Simulation summary

formula; symmetry; method; result
SrYAl4; I-4m2; HISS; unit cell volume (12 atoms) 296.5 Å³
ordered Sc0.625Al0.375N; Pmmm; OFR2; unit cell volume (16 atoms) 165.1 Å³
BaNb2O6 (barium metaniobate); Pbcn; r2SCAN; unit cell volume (36 atoms) 529.0 Å³
intermetallic CaCdGa3; F222; r2SCAN; "unit cell volume 417.3 Å³; number of formula units Z 4"
marcasite-type ruthenium diantimonide; -; PBE; unit cell volume (6 atoms) 130.8 Å³
La6LuScO2; Fm-3m; rMS-RPBEl; "unit cell volume 1085 Å³; number of atoms in the cell 40"
Y4CoIr3Al4; Pm; r2SCAN; "unit cell volume (12 atoms) 226.2 Å³; volume per atom 18.85 Å³"
titanium molybdenum carbide TiMo2C2; C2/c; r2SCAN; "unit cell volume 234.0 Å³; number of formula units Z 4"